According to DFT-HSE06, Na2ZnS2 (Ibam) has a magnetization M of 0.00 μB/atom.